Simulation summary

Li$_{4}$PtRuO$_{6}$ (space group C2) by r2SCAN meta-GGA => hole effective mass along [100] 3.3 m0, hole eff. mass (b direction) 36 m0
Cs2LiAgCl4 (space group P4mm) by r²SCAN+rVV10 => effective hole mass parallel to the ab plane 1.3 m0
YAuS2 (space group P63/mmc) by r²SCAN+rVV10 => effective hole mass parallel to the ab plane 0.77 m0, m*$_{h}$,∥c 0.39 m0
Rh2O3 (space group Pbca) by r2SCAN meta-GGA => hole eff. mass (b direction) 3.6 m0, hole effective mass along [100] 4.5 m0, m*$_{h}$,∥c 6.7 m0